Calculated properties

orthorhombic AlW2B2 (space group Cmmm) by DFT (r2SCAN) → unit cell volume (10 atoms) 110.8 Å³
triclinic CuCa2BaF8 (space group P-1) by DFT (r2SCAN) → unit cell volume (Z = 1) 179.5 Å³
monoclinic Sb3PS2Se4 (space group Cm) by DFT-LDA → unit cell volume 478.4 Å³, number of atoms in the cell 20, volume per atom 23.92 Å³
trigonal Al2CuPt3 (space group P3m1) by PET-OMat-S (machine-learned potential) → unit cell volume (6 atoms) 89.76 Å³
CrFeHgZn (space group P4mm) by RPBE (remark: not the ground state; doubtful: it relaxed to a cell whose proportions differ from the given one's by over 8%) → unit cell volume 65.58 Å³, number of formula units Z 1
Sc4Ir2Au (space group R-3m) by DFT (r2SCAN) → unit cell volume (hexagonal axes) 403.9 Å³, number of atoms in the cell 21
hexagonal AlV2Hf2C2N (space group P6_3/mmc) by DFT (r2SCAN) → unit cell volume (16 atoms) 194.1 Å³
cubic Cs2SCl6 (space group Fm-3m) by r2SCAN+rVV10 → unit cell volume 1037 Å³, number of formula units Z 4
orthorhombic GaB2As3 (space group Imm2) by DFT (r2SCAN) → unit cell volume 196.4 Å³, number of atoms in the cell 12
monoclinic Ni4Pd (space group C2/m) by DFT (PBEsol) → unit cell volume 113.1 Å³, number of atoms in the cell 10
triclinic Fe2V4Nb3 (space group P-1) by DFT (r2SCAN) → unit cell volume (18 atoms) 260.5 Å³
cubic Li3NbO4 (lithium orthoniobate) (space group P-43m) by DFT (r2SCAN) → unit cell volume (Z = 1) 90.48 Å³
TiIr (space group P4/mmm) by DFT (r2SCAN) → unit cell volume 29.74 Å³, number of atoms in the cell 2
tetragonal Hg4SrF10 (space group I4/m) by DFT (r2SCAN) → unit cell volume 438.3 Å³, number of formula units Z 2, volume per atom 14.61 Å³
tetragonal Ga2Hf3 (space group P4/mbm) by hybrid DFT (HSE06) → unit cell volume 193.7 Å³, number of atoms in the cell 10
1:2 ordered perovskite barium magnesium tantalate by r2SCANh → unit cell volume (15 atoms) 204.3 Å³, volume per atom 13.62 Å³